Calculated properties

r2SCAN+SOC gives orthorhombic Ta<sub>2</sub>V<sub>3</sub> (space group Fmmm) a unit cell volume (Z = 4) of 305.1 Å³. HISS predicts that tetragonal ordered Al<sub>0.25</sub>In<sub>0.75</sub>Te (space group I422) has a unit cell volume (16 atoms) of 508.2 Å³. DFT (r2SCAN) predicts that Pb2Zn3STe4 (space group R3m) has a unit cell volume (hexagonal axes) of 976.7 Å³, a number of atoms in the cell of 30 and a volume per atom of 32.56 Å³. DFT-LDA predicts that tetragonal CuSe (copper(II) selenide) (space group P4<sub>2</sub>/mmc) has a unit cell volume of 80.55 Å³, a number of formula units Z of 2 and a volume per atom of 20.14 Å³. rigid-ion Morse (force field) gives monoclinic SnGe<sub>2</sub>SiO<sub>8</sub> (space group C2) a unit cell volume of 482.9 Å³, a number of formula units Z of 2 and a volume per atom of 20.12 Å³. DFT (r2SCAN) predicts that monoclinic SnSi<sub>6</sub> (space group C2/m) has a unit cell volume of 1864 Å³ and a number of formula units Z of 12. DFT (PBE) gives monoclinic SnGeSiO<sub>6</sub> (space group P2) a unit cell volume of 160.1 Å³ and a number of formula units Z of 1. vdW-DF-C09 gives trigonal Ga<sub>3</sub>AlN<sub>3</sub>Sb (space group P3m1) a unit cell volume (Z = 1) of 121.3 Å³ and a volume per atom of 15.17 Å³.